r2SCAN with HSE06 band edges gives Zn vacancy in MgZn3Se4 (space group I-42m) (site 4d at 0 0.5 0.25) (remark: further charges may be stable) a no-phonon line energy for electron trapping by the defect in charge state -1 of 1.36 eV, a Franck–Condon relaxation energy on electron trapping by the -1 charge state of 0.43 eV, a ⟨ħω⟩ (e⁻ capture, initial q = -1) of 22 meV, a lower bound on the Huang–Rhys factor S for electron capture in charge state -1 of 19.2, a classical barrier for electron capture by multiphonon emission at a center of charge -1 of 0.52 eV and a PL peak position for radiative electron capture by the -1 charge state of 0.94 eV. r2SCAN with HSE06 band edges predicts that interstitial Y in YVO4 (space group Cmcm) (remark: further charges may be stable) has a ZPL position for hole capture by a center of charge +2 of 3.18 eV, a structural relaxation energy after a defect of charge +2 captures a hole of 1.24 eV, an average phonon energy for hole capture in charge state +2 of 73 meV, a lower bound on the Huang–Rhys factor S for hole capture in charge state +2 of 17.1 and an emission maximum assuming radiative hole capture by a center of charge +2 of 1.94 eV. r2SCAN+rVV10 with HSE06 band edges predicts that the v_Te defect in Ag₂CdSiTeSe₃ (space group Cm) has a no-phonon line energy for electron trapping by the defect in charge state +2 of 0.87 eV, a Franck–Condon relaxation energy on electron trapping by the +2 charge state of 0.84 eV, a ⟨ħω⟩ (e⁻ capture, initial q = +2) of 14 meV, a lower bound on the Huang–Rhys factor S for electron capture in charge state +2 of 58.4 and a classical barrier for electron capture by multiphonon emission at a center of charge +2 of 0.00 eV. r2SCAN with HSE06 band edges predicts that the Dyᵢ defect in RbDyO₂ (space group R3̄m) (remark: further charges may be stable) has a ZPL position for hole capture by a center of charge +1 of 3.27 eV, a structural relaxation energy after a defect of charge +1 captures a hole of 0.52 eV, an average phonon energy for hole capture in charge state +1 of 61 meV, a lower bound on the Huang–Rhys factor S for hole capture in charge state +1 of 8.4, a classical nonradiative hole-trapping barrier (defect charge +1 before capture) of 3.69 eV and an emission maximum assuming radiative hole capture by a center of charge +1 of 2.76 eV. r2SCAN with HSE06 band edges predicts that the Cuᵢ defect in Cu₂MgO₄ (space group I4₁/a) (remark: further charges may be stable) has a ZPL position for hole capture by a center of charge +1 of 1.29 eV, a structural relaxation energy after a defect of charge +1 captures a hole of 0.22 eV, an average phonon energy for hole capture in charge state +1 of 36 meV, a lower bound on the Huang–Rhys factor S for hole capture in charge state +1 of 6.0, a classical nonradiative hole-trapping barrier (defect charge +1 before capture) of 1.31 eV and an emission maximum assuming radiative hole capture by a center of charge +1 of 1.07 eV. DD-RSH-CAM predicts that the v_O defect in CaNb₂O₄ (space group Pbcm) (Wyckoff position 4d (0.49, 0.64, 0.25)) has a ZPL position for hole capture by a center of charge -1 of 1.48 eV, a structural relaxation energy after a defect of charge -1 captures a hole of 0.29 eV, an average phonon energy for hole capture in charge state -1 of 56 meV, a lower bound on the Huang–Rhys factor S for hole capture in charge state -1 of 5.2, a classical nonradiative hole-trapping barrier (defect charge -1 before capture) of 1.22 eV and an emission maximum assuming radiative hole capture by a center of charge -1 of 1.19 eV. r2SCAN with HSE06 band edges predicts that the N_O defect in inverse spinel Zn₂SnO₄ (space group Imma) (Wyckoff position 8i (0.23, 0.25, 0.0)) has a ZPL position for hole capture by a center of charge -1 of 1.55 eV, a structural relaxation energy after a defect of charge -1 captures a hole of 0.57 eV, a classical nonradiative hole-trapping barrier (defect charge -1 before capture) of 0.43 eV and an emission maximum assuming radiative hole capture by a center of charge -1 of 0.98 eV. r2SCAN+rVV10 with HSE06 band edges gives As on Al's site in K3Al2As3 (space group P21/m) (remark: further charges may be stable) a ZPL position for hole capture by a center of charge -2 of 1.16 eV, a structural relaxation energy after a defect of charge -2 captures a hole of 0.24 eV, an emission maximum assuming radiative hole capture by a center of charge -2 of 0.92 eV and a photoluminescence linewidth at room temperature for recombination of a valence-band hole with the defect in charge state -2 of 0.29 eV. r2SCAN with HSE06 band edges gives the Fᵢ defect in CdSnF₆ (space group R3̄) a no-phonon line energy for electron trapping by the defect in charge state 0 of 3.85 eV, a Franck–Condon relaxation energy on electron trapping by the 0 charge state of 2.75 eV, a ⟨ħω⟩ (e⁻ capture, initial q = 0) of 47 meV, a lower bound on the Huang–Rhys factor S for electron capture in charge state 0 of 59.0, a classical barrier for electron capture by multiphonon emission at a center of charge 0 of 0.11 eV and a PL peak position for radiative electron capture by the 0 charge state of 1.11 eV. r2SCAN with HSE06 band edges gives C on O's site in CaH2P2O7 (space group C2/c) (site 4e at 0 0.53 0.25) (remark: further charges may be stable) a no-phonon line energy for electron trapping by the defect in charge state 0 of 4.54 eV, a Franck–Condon relaxation energy on electron trapping by the 0 charge state of 2.46 eV, a ⟨ħω⟩ (e⁻ capture, initial q = 0) of 80 meV, a lower bound on the Huang–Rhys factor S for electron capture in charge state 0 of 30.6 and a PL peak position for radiative electron capture by the 0 charge state of 2.09 eV. r2SCAN with HSE06 band edges predicts that the Sb_Te defect in Ag₆W₃O₈(TeO₃)₄ (space group C2/c) (on the 8f position with (x, y, z) = (0.23, 0.37, 0.65)) (remark: further charges may be stable) has a no-phonon line energy for electron trapping by the defect in charge state 0 of 2.97 eV, a Franck–Condon relaxation energy on electron trapping by the 0 charge state of 0.70 eV, a ⟨ħω⟩ (e⁻ capture, initial q = 0) of 58 meV, a classical barrier for electron capture by multiphonon emission at a center of charge 0 of 1.83 eV, a PL peak position for radiative electron capture by the 0 charge state of 2.27 eV and a PL FWHM (300 K, electron capture, initial charge 0) of 0.53 eV. r2SCAN with HSE06 band edges predicts that the F_S defect in Y₂ZnS₄ (space group Pnma) (crystallographic site 4c, frac. coords. [0.07, 0.25, 0.74]) has a ZPL position for hole capture by a center of charge -1 of 2.68 eV, a structural relaxation energy after a defect of charge -1 captures a hole of 0.99 eV, an average phonon energy for hole capture in charge state -1 of 27 meV, a lower bound on the Huang–Rhys factor S for hole capture in charge state -1 of 36.4, a classical nonradiative hole-trapping barrier (defect charge -1 before capture) of 0.73 eV and an emission maximum assuming radiative hole capture by a center of charge -1 of 1.69 eV. r2SCAN with HSE06 band edges predicts that Fe on Er's site in NaErS2 (space group R-3m) has a ZPL position for hole capture by a center of charge -1 of 1.76 eV, a structural relaxation energy after a defect of charge -1 captures a hole of 0.45 eV, an average phonon energy for hole capture in charge state -1 of 29 meV, a lower bound on the Huang–Rhys factor S for hole capture in charge state -1 of 15.8, a classical nonradiative hole-trapping barrier (defect charge -1 before capture) of 0.94 eV and an emission maximum assuming radiative hole capture by a center of charge -1 of 1.31 eV. r2SCAN+rVV10 with HSE06 band edges predicts that the Hᵢ defect in C₁₀Cl₈ (space group P2₁/c) has a ZPL position for hole capture by a center of charge -1 of 1.53 eV. r2SCAN with HSE06 band edges gives the v_Ca defect in Ca₂Zr₃O₈ (space group C2/m) (remark: further charges may be stable) a no-phonon line energy for electron trapping by the defect in charge state -1 of 3.94 eV, a Franck–Condon relaxation energy on electron trapping by the -1 charge state of 1.48 eV, a ⟨ħω⟩ (e⁻ capture, initial q = -1) of 55 meV, a lower bound on the Huang–Rhys factor S for electron capture in charge state -1 of 26.9, a classical barrier for electron capture by multiphonon emission at a center of charge -1 of 1.02 eV and a PL peak position for radiative electron capture by the -1 charge state of 2.46 eV. r2SCAN+rVV10 with HSE06 band edges gives the Sbᵢ defect in Sb₂Te₃ (space group C2/m) (remark: further charges may be stable; From another starting structure this defect rearranged the whole cell, so a lower form exists, its energies are upper limits, and its levels may be wrong) a ZPL position for hole capture by a center of charge +2 of 0.33 eV, a structural relaxation energy after a defect of charge +2 captures a hole of 0.15 eV, an average phonon energy for hole capture in charge state +2 of 10 meV, a lower bound on the Huang–Rhys factor S for hole capture in charge state +2 of 15.3 and a classical nonradiative hole-trapping barrier (defect charge +2 before capture) of 0.05 eV. r2SCAN+rVV10 with HSE06 band edges gives the vanadium self-interstitial in α-V₂O₅ (space group Pmmn) (remark: further charges may be stable) a no-phonon line energy for electron trapping by the defect in charge state +4 of 1.90 eV, a Franck–Condon relaxation energy on electron trapping by the +4 charge state of 0.46 eV, a ⟨ħω⟩ (e⁻ capture, initial q = +4) of 71 meV, a lower bound on the Huang–Rhys factor S for electron capture in charge state +4 of 6.5, a classical barrier for electron capture by multiphonon emission at a center of charge +4 of 1.11 eV and a PL peak position for radiative electron capture by the +4 charge state of 1.43 eV. r2SCAN+rVV10 with HSE06 band edges gives the B_Si defect in Sr₃SiO (space group Pnma) a ZPL position for hole capture by a center of charge -1 of 0.37 eV, a structural relaxation energy after a defect of charge -1 captures a hole of 0.21 eV, an average phonon energy for hole capture in charge state -1 of 25 meV, a lower bound on the Huang–Rhys factor S for hole capture in charge state -1 of 8.4 and a classical nonradiative hole-trapping barrier (defect charge -1 before capture) of 0.03 eV. r2SCAN with HSE06 band edges predicts that the W_Nb defect in sulvanite Cu₃NbS₄ has a ZPL position for hole capture by a center of charge 0 of 1.83 eV, a structural relaxation energy after a defect of charge 0 captures a hole of 0.06 eV, an emission maximum assuming radiative hole capture by a center of charge 0 of 1.77 eV and a photoluminescence linewidth at room temperature for recombination of a valence-band hole with the defect in charge state 0 of 0.13 eV. r2SCAN with HSE06 band edges gives Zn on Sr's site in Sr2ZnS3 (space group Pnma) (site 4c at 0.24 0.25 0.96) (remark: further charges may be stable) a ZPL position for hole capture by a center of charge -1 of 2.79 eV, a structural relaxation energy after a defect of charge -1 captures a hole of 0.56 eV, an average phonon energy for hole capture in charge state -1 of 33 meV, a classical nonradiative hole-trapping barrier (defect charge -1 before capture) of 2.23 eV, an emission maximum assuming radiative hole capture by a center of charge -1 of 2.23 eV and a photoluminescence linewidth at room temperature for recombination of a valence-band hole with the defect in charge state -1 of 0.43 eV. r2SCAN with HSE06 band edges gives the v_Ca defect in triclinic CaSi₂O₅ (Wyckoff position 2i (0.32, 0.96, 0.32)) a no-phonon line energy for electron trapping by the defect in charge state -1 of 5.24 eV. r2SCAN with HSE06 band edges gives interstitial O in Bi14Mo5O36 (space group C2) (remark: further charges may be stable) a no-phonon line energy for electron trapping by the defect in charge state 0 of 2.25 eV, a Franck–Condon relaxation energy on electron trapping by the 0 charge state of 1.15 eV, a PL peak position for radiative electron capture by the 0 charge state of 1.11 eV and a PL FWHM (300 K, electron capture, initial charge 0) of 0.67 eV. DD-RSH-CAM gives the Co_Mo defect in 2H-MoS₂ (space group P6₃/mmc) a ZPL position for hole capture by a center of charge -2 of 0.95 eV, a structural relaxation energy after a defect of charge -2 captures a hole of 0.03 eV, an emission maximum assuming radiative hole capture by a center of charge -2 of 0.92 eV and a photoluminescence linewidth at room temperature for recombination of a valence-band hole with the defect in charge state -2 of 0.10 eV. r2SCAN with HSE06 band edges gives the N_O defect in Al₂Si₂O₇ (space group C2/c) (on the 8f position with (x, y, z) = (0.22, 0.27, 0.37)) (remark: further charges may be stable) a no-phonon line energy for electron trapping by the defect in charge state 0 of 4.21 eV, a Franck–Condon relaxation energy on electron trapping by the 0 charge state of 1.38 eV, a ⟨ħω⟩ (e⁻ capture, initial q = 0) of 90 meV, a lower bound on the Huang–Rhys factor S for electron capture in charge state 0 of 15.3, a classical barrier for electron capture by multiphonon emission at a center of charge 0 of 1.45 eV and a PL peak position for radiative electron capture by the 0 charge state of 2.83 eV. r2SCAN with HSE06 band edges gives P vacancy in arsenopyrite-type RhP2 (space group P21/c) (site 4e at 0.34 0.62 0.13) (remark: further charges may be stable) a ZPL position for hole capture by a center of charge 0 of 0.44 eV, a structural relaxation energy after a defect of charge 0 captures a hole of 0.07 eV, an emission maximum assuming radiative hole capture by a center of charge 0 of 0.37 eV and a photoluminescence linewidth at room temperature for recombination of a valence-band hole with the defect in charge state 0 of 0.14 eV. r2SCAN with HSE06 band edges gives the Srᵢ defect in matlockite-type SrClF (remark: further charges may be stable) a ZPL position for hole capture by a center of charge +1 of 5.75 eV, a structural relaxation energy after a defect of charge +1 captures a hole of 0.96 eV, an average phonon energy for hole capture in charge state +1 of 29 meV, a lower bound on the Huang–Rhys factor S for hole capture in charge state +1 of 33.3, a classical nonradiative hole-trapping barrier (defect charge +1 before capture) of 5.93 eV and an emission maximum assuming radiative hole capture by a center of charge +1 of 4.78 eV. r2SCAN with HSE06 band edges predicts that the C_N defect in BaSi₆N₈ (space group Imm2) (Wyckoff position 4d (0, 0.32, 0.14)) has a no-phonon line energy for electron trapping by the defect in charge state 0 of 2.78 eV, a Franck–Condon relaxation energy on electron trapping by the 0 charge state of 0.67 eV, a ⟨ħω⟩ (e⁻ capture, initial q = 0) of 85 meV, a lower bound on the Huang–Rhys factor S for electron capture in charge state 0 of 7.9, a classical barrier for electron capture by multiphonon emission at a center of charge 0 of 1.66 eV and a PL peak position for radiative electron capture by the 0 charge state of 2.11 eV. r2SCAN with HSE06 band edges gives the Mn_Mg defect in Sr₂MgMoO₆ (space group I4/m) a no-phonon line energy for electron trapping by the defect in charge state +3 of 2.69 eV, a Franck–Condon relaxation energy on electron trapping by the +3 charge state of 0.52 eV, a ⟨ħω⟩ (e⁻ capture, initial q = +3) of 70 meV, a lower bound on the Huang–Rhys factor S for electron capture in charge state +3 of 7.3, a classical barrier for electron capture by multiphonon emission at a center of charge +3 of 2.29 eV and a PL peak position for radiative electron capture by the +3 charge state of 2.17 eV. r2SCAN with HSE06 band edges predicts that N on O's site in γ-BiB3O6 (space group P21/c) (site 4e at 0.15 0.63 0.62) has a no-phonon line energy for electron trapping by the defect in charge state 0 of 2.86 eV, a Franck–Condon relaxation energy on electron trapping by the 0 charge state of 1.58 eV, a ⟨ħω⟩ (e⁻ capture, initial q = 0) of 99 meV, a classical barrier for electron capture by multiphonon emission at a center of charge 0 of 0.26 eV, a PL peak position for radiative electron capture by the 0 charge state of 1.29 eV and a PL FWHM (300 K, electron capture, initial charge 0) of 0.95 eV. HSE06 gives the F_O defect in wolframite-type ScTaO₄ (space group P2/c) (4g site at (0.24, 0.12, 0.59)) a ZPL position for hole capture by a center of charge 0 of 4.96 eV, a structural relaxation energy after a defect of charge 0 captures a hole of 1.06 eV, an average phonon energy for hole capture in charge state 0 of 82 meV, a lower bound on the Huang–Rhys factor S for hole capture in charge state 0 of 12.9, a classical nonradiative hole-trapping barrier (defect charge 0 before capture) of 3.59 eV and an emission maximum assuming radiative hole capture by a center of charge 0 of 3.90 eV. r2SCAN+rVV10 with HSE06 band edges predicts that the F_Te defect in In₂TeSe₂ (space group I4₁md) has a no-phonon line energy for electron trapping by the defect in charge state 0 of 1.30 eV and a Franck–Condon relaxation energy on electron trapping by the 0 charge state of 1.32 eV. r2SCAN with HSE06 band edges gives the Si_Cu defect in Cu₂HgSiSe₄ (space group Pmn2₁) (remark: further charges may be stable) a ZPL position for hole capture by a center of charge +2 of 0.63 eV, a structural relaxation energy after a defect of charge +2 captures a hole of 0.47 eV, an average phonon energy for hole capture in charge state +2 of 20 meV, a lower bound on the Huang–Rhys factor S for hole capture in charge state +2 of 23.7 and a classical nonradiative hole-trapping barrier (defect charge +2 before capture) of 0.01 eV.